At the r²SCAN+rVV10 level, a (110)-oriented orthorhombic ZnHgSe2 surface [Pna21, #33] (HgSe-terminated, with HgSe beneath, from the bulk band edges) shows a valence band maximum below the vacuum level of 5.6 eV.
At the LDA level, a sheet of InGaSe3 [Cmc21] (1 layer) shows a valence band maximum below the vacuum level of 6.1 eV.